Computed values

r2SCAN+rVV10 predicts that VTeOF7 (Cm) has a volume of the conventional unit cell (Z = 2) of 295.6 Å³ and a volume per atom of 14.78 Å³.
r2SCAN+D3(BJ)-ATM+SOC gives B4HfTa (Immm, no. 71) a volume of the conventional unit cell (12 atoms) of 112.5 Å³.
PBEsol gives CdLa2PbPd4 (P-3m1, no. 164) a volume of the conventional unit cell (Z = 1) of 172.2 Å³ and a volume per atom of 21.52 Å³.
HSE06 gives AsInTe3 (P21/m, no. 11) a unit-cell volume of 311.3 Å³ and a number of atoms in the cell of 10.
r²SCAN gives Sn3SeTe2 (C2/m) a unit-cell volume of 734.0 Å³, a number of atoms in the cell of 24 and a volume per atom of 30.58 Å³.
r²SCAN gives NaO4RbTe (P63, no. 173) a unit cell volume (Z = 2) of 296.9 Å³ and a volume per atom of 21.21 Å³.
MEAM (force field) predicts that MnNi5 (P-62m, no. 189) has a unit cell volume of 67.24 Å³ and a number of formula units Z of 1.
HSE06+D3 gives CdTe (Pbam) a conventional cell volume (Z = 8) of 526.6 Å³.
MACE-MPA-0 (machine-learned potential) gives Pd2PtNi12 (C2/m) a unit cell volume of 361.2 Å³ and a number of atoms in the cell of 30.
SevenNet-l3i5 (machine-learned potential) predicts that Ba2Hf3O9Sr (Cmmm, no. 65) has a cell volume (30 atoms) of 438.8 Å³.
SCAN predicts that cuprite Cu2O has a cell volume of 76.32 Å³ and a number of atoms in the cell of 6.
PBE gives CdGeV6 (Pm-3, no. 200) a unit-cell volume of 114.9 Å³ and a number of atoms in the cell of 8.
PBEsol gives Sc2Si3Y2 (P-6m2, no. 187) a unit-cell volume (7 atoms) of 172.0 Å³.
r2SCAN+U gives ZnNi3O6 (R3) a unit cell volume (hexagonal axes) of 276.6 Å³ and a number of atoms in the cell of 30.
r2SCAN+U gives Mg2NiO3 (C2/m, no. 12) a conventional cell volume of 221.5 Å³ and a number of atoms in the cell of 24.
r²SCAN predicts that Y9C (C2221) has a cell volume V of 1230 Å³ and a number of formula units Z of 4.
PBE predicts that Sr2NF (R-3m) has a unit-cell volume (hexagonal axes, 12 atoms) of 232.8 Å³.
PBEsol gives AlO6ScY2 (R-3, no. 148) a unit cell volume (hexagonal axes) of 337.5 Å³ and a number of atoms in the cell of 30.
PBE+rVV10L gives FeMn2Pt (P4/mmm, no. 123) a unit cell volume of 102.6 Å³ and a number of atoms in the cell of 8.
r²SCAN predicts that F8MgZn3 (Cm, no. 8) has a cell volume of 317.5 Å³, a number of formula units Z of 2 and a volume per atom of 13.23 Å³.
PBEsol gives NaLi5Sb2 (P3m1) a cell volume V of 167.8 Å³, a number of formula units Z of 1 and a volume per atom of 20.97 Å³.
PBEsol predicts that Br6CdSn (R-3, no. 148) has a unit cell volume (hexagonal axes, Z = 3) of 698.8 Å³ and a volume per atom of 29.11 Å³.
PBEsol predicts that C54 Ge2Ti (Fddd, no. 70) has a volume of the conventional unit cell (Z = 8) of 371.8 Å³.
r²SCAN predicts that AsCuO6W (Pnma, no. 62) has a cell volume (36 atoms) of 517.7 Å³ and a volume per atom of 14.38 Å³.
r²SCAN gives BaCF2O3Zn (P63/m, no. 176) a cell volume (16 atoms) of 200.2 Å³ and a volume per atom of 12.51 Å³.
PBE+D3 predicts that HgSe6Te2Zn7 (Amm2, no. 38) (remark: doubtful: the cell isn't fully relaxed) has a volume of the unit cell of 803.0 Å³ and a number of atoms in the cell of 32.
r²SCAN predicts that Ce2O3 (P-3m1) has a cell volume V of 78.75 Å³, a number of formula units Z of 1 and a volume per atom of 15.75 Å³.
r²SCAN predicts that Ge3LaRh (I4mm, no. 107) has a cell volume V (Z = 2) of 198.6 Å³.
r²SCAN predicts that Ca5LaGeSbN2 (Pmmm) has a unit cell volume of 230.0 Å³ and a number of formula units Z of 1.
r²SCAN gives Ni2PtY6 (Immm, no. 71) a conventional cell volume of 862.6 Å³, a number of formula units Z of 4 and a volume per atom of 23.96 Å³.
MS2 predicts that Ge2O8SiSn (C2/m, no. 12) has a unit cell volume of 231.9 Å³ and a number of formula units Z of 2.
PBEsol predicts that AuGaMg (P-62m, no. 189) has a unit cell volume of 156.7 Å³ and a number of atoms in the cell of 9.